Simulation summary

orthorhombic Ca$_3$Ti$_2$O$_7$ (calcium titanium oxide) (space group Imm2)
functional: r²SCAN
energy above hull: 45 meV/atom
cohesive energy: 6.32 eV/atom
density: 3.76 g/cm³
experimental value: Ca3Ti2O7 (Cmc21): density 3.75 g/cm³ (annealed at 1200 C)

cubic Ca-Hg-Pb compound Ca$_2$HgPb (space group Fm-3m)
functional: r²SCAN
computed least direct gap: 0.13 eV
computed band gap with spin-orbit coupling: 0.00 eV